Calculations on Si7B6O23 [Ima2] with r²SCAN yield a cell volume V of 3439 Å³ and a number of atoms in the cell of 144.